Computed values

At the r2SCAN+rVV10 level, ordered Rb0.5Na0.5AgCl2 in #23 shows an E_form of -1.4 eV per atom.